Calculated properties

When SnSi3O8 (space group Pmmm) is calculated with MS-B86bl, the hole conductivity effective mass (directional harmonic mean) is 1.421 mₑ.

We ran r2SCAN+U on tetragonal MgMnVF$_6$ (space group P4$_2$nm, #102) and found that its separation of the two highest valence bands in the VBM spin channel is 0.00 eV and its energy separation between the spin-up and spin-down valence-band maxima is 2.06 eV.

We ran r²SCAN on monoclinic SrIrGa (space group C2/m, #12) and found that its density of states at the Fermi energy including spin-orbit interaction is 0.71 per eV per atom.

We ran r2SCAN+rVV10 with HSE06 band edges on P2$_1$3 CoSi(110) on top of F$\bar{4}$3m CdSe(110), coincidence cell 3 (remark: this method failed a lab check: a barrier's change between two metals on one substrate) and found that its electron barrier height is -0.161 eV and its hole barrier height is 1.55 eV.